crystal & symmetry & functional & result \\
\hline
SrAl$_2$Si$_2$ & P$\bar{3}$m1 & DFT-PBEsol & unit-cell volume (5 atoms) 110.8 Å³ \\
SrN3I & P21/m & vdW-DF-cx & unit-cell volume 197.8 Å³; number of atoms in the cell 10; volume per atom 19.78 Å³ \\
Ru$_5$Al$_3$ & Im$\bar{3}$m & DFT (r2SCAN) & unit-cell volume 217.0 Å³; number of atoms in the cell 16 \\
Ga$_5$BAs$_6$ & P3m1 & GFN1-xTB (tight binding) & unit-cell volume 265.9 Å³; number of atoms in the cell 12 \\
YNiRh & P$\bar{6}$m2 & HISS & unit-cell volume 53.67 Å³; number of atoms in the cell 3 \\
TiAuZnAl & P2/m & DFT-PBEsol & unit-cell volume (4 atoms) 61.37 Å³ \\
6H-cadmium(II) iodide & P$\bar{3}$m1 & PET-OMat-S+D3(BJ) (machine-learned potential) & unit-cell volume (9 atoms) 321.6 Å³; volume per atom 35.73 Å³ \\
Mg$_3$ZnAl & C2/m & r2SCAN+D3(BJ) & unit-cell volume (20 atoms) 388.3 Å³ \\
Al4P3As & Amm2 & GFN1-xTB (tight binding) & unit-cell volume 342.7 Å³; number of formula units Z 2; volume per atom 21.42 Å³ \\
Fe3MoO6 & R-3 & r2SCAN+U & unit-cell volume (hexagonal axes, 60 atoms) 636.0 Å³ \\
Ag$_2$BiTeI$_3$ & Amm2 & r2SCAN+rVV10 & unit-cell volume 484.5 Å³; number of atoms in the cell 14; volume per atom 34.61 Å³ \\
SnGeCl2F4 & Cm & optB86b-vdW & unit-cell volume 280.5 Å³; number of atoms in the cell 16; volume per atom 17.53 Å³ \\